Calculated properties

With r2SCAN+rVV10, we obtain for monoclinic BaBiAlS<sub>4</sub> (P2<sub>1</sub>/m) a theoretical minimum direct band gap of 2.43 eV and a theoretical band gap with SOC of 1.86 eV.
With HSE06, we obtain for monoclinic KCuPuBr<sub>5</sub> (C2/c) a theoretical minimum direct band gap of 2.71 eV.
With r2SCAN+rVV10, we obtain for orthorhombic ordered K<sub>1.5</sub>Na<sub>0.5</sub>Te (Ibam) a theoretical minimum direct band gap of 2.49 eV and a theoretical band gap with SOC of 2.27 eV.
With HSE06, we obtain for tetragonal KBaUS<sub>4</sub> (I4mm) a theoretical minimum direct band gap of 2.12 eV.